Calculated properties

According to r²SCAN+rVV10, MgUI₆ in P3̄1m has an electron effective mass of 12.00 m₀.
At the HSE06+D3 level, Sn12PoS23 in P1 shows a calculated SOC-corrected band gap of 0.69 eV, a density of 4.54 g/cm³ and a ΔE vs. competing phases of 119 meV atom⁻¹.
According to AM05, Ca₃Ag₂Ga in P4/mmm has an electronic density of states near the Fermi level (within about 0.2 eV) of 0.611 states/eV per atom.
According to r2SCAN, AgBiZnO₄ in Imma has an abs. cross section per particle volume (small sphere in water, 400–700 nm) of 10 μm²/μm³ and an abs. cross section per particle volume (small sphere in water, 700–1350 nm) of 6.0 μm²/μm³.
At the r²SCAN+rVV10 level, P4mm PbTiO3(100) on R-3m CaGa2As2(10-14) shows a work of separation of 1.13 J/m², a minimum atom–atom distance between film and substrate of 2.12 Å and a dipole-induced potential shift at the interface of -0.105 eV.
At the r2SCAN level, CoS₂ in Pnma shows a NN Co–S separation of 2.19 Å and a shortest S–S distance of 2.20 Å.
At the PET-OMAD-S (machine-learned potential) level, Au₄AgIn in C2/m (-1.6% [001] uniaxial strain) shows a lowest ω_opt(Γ) (< 0 if imaginary) of 57.60 cm⁻¹.
According to r2SCAN, tetragonal LaVO4 in I41/amd has a C44 of 37.39 GPa, a ν_H of 0.361, a polycrystalline P-wave velocity of 5.950 km s⁻¹, a polycrystalline shear wave velocity of 2.773 km s⁻¹ and a Debye temperature Θ_D from the average sound velocity of 375.3 K.